Calculated properties

Crystal	Case	Theory	Remark	Result
L12-ordered CoPt3	-	DFT (r2SCAN)	-	interband contribution to ε_2 at 3 eV 14; interband contribution to ε_2 at 5 eV 5.6
a-Al-N (50 at.% N, balance Al)	Au(Al)	hybrid DFT (HSE06)	this method missed its lab check in oxides; a learned potential made the glass; only 3 of 6 sites gave a value; often inside a band	SD of vertical charge transition level from E_VBM across defect sites (q: 0 → +1) 0.04 eV